Simulation summary

DFT (r2SCAN) gives ScAl4N5 (Immm) (-3.6% biaxial strain in the (001) plane, other dimensions held) (remark: doubtful: two programs disagree under PBEsol) an energy relative to the unstrained cell of 53.30 meV/atom.